Calculated properties

Task: estimate the r2SCAN meta-GGA result for Tl$_2$Mn$_3$Se$_4$ [C2/m].
Answer: unit cell volume 942.5 Å³ and number of atoms in the cell 36

Task: estimate the DFT-LDA result for SnP$_3$ [Pmm2].
Answer: conventional cell volume 73.56 Å³ and number of atoms in the cell 4

Q: What does r²SCAN+D3(BJ) give for LuOCl [C2/m]?
A: The conventional cell volume (Z = 4) is 218.5 Å³.

Q: What does r2SCAN meta-GGA give for YCu6O8I [Fm-3m]?
A: The unit cell volume (64 atoms) is 789.1 Å³ and the volume per atom is 12.33 Å³.

Q: What does HISS+SOC give for Cd$_2$SPo [I-42d]?
A: The unit cell volume is 494.0 Å³ and the number of atoms in the cell is 16.

Q: What does r2SCAN meta-GGA give for Sr$_2$AlSbO$_6$ [I4/m]?
A: The unit cell volume (20 atoms) is 234.6 Å³ and the volume per atom is 11.73 Å³.

Q: What does HSE12s give for SrCuAlN [P4/nmm]?
A: The cell volume (8 atoms) is 139.3 Å³ and the volume per atom is 17.41 Å³.

Task: estimate the r²SCAN+SOC result for AuPd$_3$In$_2$ [Amm2].
Answer: unit cell volume 203.5 Å³, number of formula units Z 2 and volume per atom 16.96 Å³

Task: estimate the TM result for rock-salt InAs [Fm-3m].
Answer: unit cell volume 179.1 Å³ and number of formula units Z 4

Task: estimate the TPSS result for GaSb.
Answer: unit cell volume (Z = 4) 235.2 Å³

Q: What does PBE+D3(BJ) give for Zr$_4$S$_5$Se$_3$ [Pm]?
A: The volume of the unit cell is 272.1 Å³, the number of formula units Z is 1 and the volume per atom is 22.68 Å³.

Task: estimate the B3LYP result for hexagonal Laves phase TaFe$_2$.
Answer: cell volume (Z = 4) 171.8 Å³

Task: estimate the HISS result for NbAuAl [P6$_3$/mmc].
Answer: volume of the conventional unit cell (6 atoms) 99.01 Å³

Task: estimate the r²SCAN+SOC result for ZnTl$_2$SnSb$_4$ [I-42m].
Answer: unit cell volume (Z = 2) 547.2 Å³ and volume per atom 34.20 Å³

Task: estimate the r2SCAN meta-GGA result for Ba$_6$Ge$_5$N$_2$ [Pmmn].
Answer: unit cell volume (Z = 2) 766.0 Å³

Task: estimate the GGA-PBE result for PbZnS$_2$ [R-3m].
Answer: volume of the conventional unit cell (hexagonal axes) 257.3 Å³ and number of formula units Z 3

Task: estimate the r2SCAN meta-GGA result for DyCr$_2$Ge$_2$ [I4/mmm].
Answer: cell volume 179.4 Å³ and number of atoms in the cell 10

Q: What does r²SCAN+U give for CaMnGeO4 [Pnma]?
A: The volume of the conventional unit cell (Z = 4) is 377.2 Å³.

Q: What does r2SCAN meta-GGA give for Na$_5$AuAs$_2$ [R-3m]?
A: The unit cell volume (hexagonal axes) is 558.0 Å³ and the number of formula units Z is 3.

Q: What does r2SCAN meta-GGA give for Mg$_3$Au$_{12}$Ga [P4/mmm]?
A: The unit cell volume (16 atoms) is 276.5 Å³.

Task: estimate the r2SCAN meta-GGA result for BaCd4Al12S21 [Fmm2].
Answer: unit cell volume 3481 Å³ and number of formula units Z 4

Q: What does r2SCAN meta-GGA give for MgHf2Ni9 [P4/mmm]?
A: The unit cell volume (12 atoms) is 147.0 Å³.

Task: estimate the HSE06+D3 result for Ba$_2$W$_2$N$_5$ [C2/m].
Answer: unit cell volume 291.4 Å³ and number of formula units Z 2

Task: estimate the r²SCAN+SOC result for MgYZn$_2$In [F222].
Answer: volume of the conventional unit cell (Z = 4) 415.6 Å³